{"formula": "MgTiTe", "sg": "P3m1", "xc": "r²SCAN+rVV10", "remark": "the magnetic order is undecided", "largest local moment [Bohr magnetons]": 0.99, "saturation magnetic polarisation Js [T]": 0.08, "magnitude of the spin polarisation P at the Fermi energy [%]": 26}
{"formula": "ZrNbTe₄", "sg": "C2/m", "xc": "DFT (r2SCAN)", "remark": "the magnetic order is undecided", "largest local moment [Bohr magnetons]": 0.26, "saturation magnetic polarisation Js [T]": 0.00, "magnitude of the spin polarisation P at the Fermi energy [%]": 0.00, "FM stabilisation energy against the most favourable competing order [meV per magnetic atom]": -1}
{"formula": "YCoN", "sg": "P42/mmc", "xc": "DFT (r2SCAN)", "largest local moment [Bohr magnetons]": 1.28, "saturation magnetic polarisation Js [T]": 0.30, "magnitude of the spin polarisation P at the Fermi energy [%]": 68, "FM stabilisation energy against the most favourable competing order [meV per magnetic atom]": 10}
{"formula": "VCr₂Cu", "sg": "Cmme", "xc": "DFT (r2SCAN)", "largest local moment [Bohr magnetons]": 2.38, "saturation magnetic polarisation Js [T]": 0.00, "magnitude of the spin polarisation P at the Fermi energy [%]": 0.00, "FM stabilisation energy against the most favourable competing order [meV per magnetic atom]": -137}